Simulation summary

Task: estimate the r2SCAN+U+rVV10 result for trigonal InSnVBr$_6$ (P312).
Answer: quadrupole coupling size (Br) 165 MHz and highest NQR line (Br) 86.9 MHz

Q: What does DFT-r2SCAN give for tetragonal Zr$_3$Ge$_2$ (P4/mbm)?
A: The bulk modulus is 130 GPa.

Task: estimate the DFT-r2SCAN result for tetragonal La$_2$Pd$_4$AlSn$_3$ (P$\bar{4}$m2).
Answer: nearest neighbours (Pd–Al) 2.62 Å, nearest neighbours (Pd–Sn) 2.62 Å and nearest neighbours (La–Sn) 3.45 Å

Task: estimate the r2SCAN+rVV10 result for Tl2AgVS4 (C2/c).
Answer: bulk over shear modulus 3.57, longitudinal sound speed 2.46 km/s, transverse sound speed 1.11 km/s, mean sound speed 1.25 km/s, Debye temperature 127 K and minimum lattice thermal conductivity 0.30 W/(m K)

Task: estimate the DFT-r2SCAN result for Sr2SF2 (P-3m1).
Answer: energy of formation -3.50 eV per atom

Task: estimate the DFT-PBEsol result for MgCd2Zn3Te6 (Cm).
Answer: mean electron mass 0.09 electron masses

Q: What does r2SCAN+rVV10 give for monoclinic C$_{12}$H$_{10}$CoN$_6$O$_6$ (P2$_1$/c)?
A: The magnetisation is 0.10 T.

Task: estimate the r2SCAN with HSE06 band edges result for Ga at the Al position in rhombohedral Al$_4$C$_3$ (site 6c at 0 0 0.29, in the growth that favours it most).
Answer: formation energy with Fermi level in mid gap 0.85 eV

Q: What does DFT-HSE06 give for monoclinic K$_2$TeSe$_3$ (P2$_1$/c)?
A: The computed band gap is 2.38 eV.

Task: estimate the r2SCAN with HSE06 band edges result for F at the O position in monoclinic AlTaO$_4$ (C2/m) (site 4i at 0.14 0 0.03).
Answer: zero phonon line (hole capture at charge 0) 4.82 eV, relaxation energy (hole capture at charge 0) 0.66 eV, mean phonon energy (hole capture at charge 0) 98 meV, lower bound on the Huang Rhys factor (hole capture at charge 0) 6.7, classical barrier to nonradiative capture (hole capture at charge 0) 6.55 eV and emission peak if radiative (hole capture at charge 0) 4.16 eV

Q: What does DFT-r2SCAN give for K3La(AsO4)2 (P21)?
A: The powder d is 0.15 pm/V, the largest d with pump and harmonic polarised alike is 0.23 pm/V and the Miller ratio is 0.022 pm/V.

Task: estimate the DFT-r2SCAN result for MgAg6Ga (P4/mmm).
Answer: interband ε2 (3 eV) 6.2 and interband ε2 (5 eV) 3.4